First-principles data

Task: estimate the r²SCAN result for Zr5FeRh2 [Pbam].
Answer: E above hull 110 meV per atom, cohesive energy 5.87 eV/atom, total DOS at the Fermi energy 0.68 per eV per atom, unrenormalised electronic heat capacity coefficient 12.72 mJ/(mol K²) and density 7.74 g/cm^3